Simulation summary

chromium(II) chloride (Pnnm, #58) | vdW-DF3-opt2 | formation energy: -1.09 eV/atom [lab value: formation enthalpy -395.4 kJ/mol, or -1.366 eV/atom (orthorhombic, 298 K)]
Ni₅P₄O₁₆ (P1̄, #2) | r²SCAN+U and HSE06 | strongest infrared line: 1188 cm-1 | strongest infrared line's intensity: 2944 km/mol | total infrared intensity: 19848 km/mol | highest polar longitudinal frequency: 1253 cm-1